Calculated properties

Calculations on As4 Cd1 (space group P2$_1$/c) with r²SCAN+rVV10 yield a volume of the conventional unit cell of 241.2 Å³ and a number of formula units Z of 2. Calculations on HfTi3O8 (space group P2/m) with GGA-PBE yield a unit-cell volume of 134.1 Å³, a number of formula units Z of 1 and a volume per atom of 11.17 Å³. With revPBE, we obtain for Al1 Ga3 P2 Sb2 (space group Amm2) a cell volume (16 atoms) of 412.8 Å³. With MACE-MPA-0 (machine-learned potential), we obtain for Na2CdSnS4 (space group I-4) a volume of the unit cell of 442.7 Å³ and a number of atoms in the cell of 16. With r²SCAN, we obtain for Ca2 Cu3 Pd1 Sb4 (space group P$\bar{4}$m2) a unit-cell volume of 218.0 Å³, a number of formula units Z of 1 and a volume per atom of 21.80 Å³. Calculations on Magnéli phase W$_{10}$O$_{29}$ with PET-OMat-S (machine-learned potential) yield a unit cell volume of 1126 Å³ and a number of formula units Z of 2. Calculations on Mo1 O6 W1 (space group P2$_1$) with r²SCAN yield a cell volume (16 atoms) of 219.8 Å³. Calculations on Co1 Ge4 Nb4 Pt3 (space group Pm) with MACE-MPA-0 (machine-learned potential) yield a volume of the conventional unit cell of 187.1 Å³, a number of atoms in the cell of 12 and a volume per atom of 15.59 Å³.